[DFT-r2SCAN] AuSc7S5 (Cmcm): mean Bader charge on gold atoms = -2.51 e, mean Bader charge on scandium atoms = 1.53 e, mean Bader charge on sulfur atoms = -1.65 e
[DFT-r2SCAN] K4Pa3SnO12 (Im-3m): mean Bader charge on potassium atoms = 0.85 e, mean Bader charge on protactinium atoms = 2.96 e, mean Bader charge on tin atoms = 2.54 e, mean Bader charge on oxygen atoms = -1.24 e